Within r2SCAN, orthorhombic Sm<sub>4</sub>O<sub>4</sub>Se<sub>3</sub> [Amm2] is found to have a mean phonon frequency (Sm) of 136 cm-1, a mean phonon frequency (O) of 410 cm-1 and a mean phonon frequency (Se) of 131 cm-1.
Within r2SCAN, triclinic Cu<sub>2</sub>InAlSe<sub>3</sub>S [P1] is found to have a mean phonon frequency (Cu) of 112 cm-1, a mean phonon frequency (In) of 124 cm-1, a mean phonon frequency (Al) of 308 cm-1, a mean phonon frequency (Se) of 158 cm-1 and a mean phonon frequency (S) of 269 cm-1.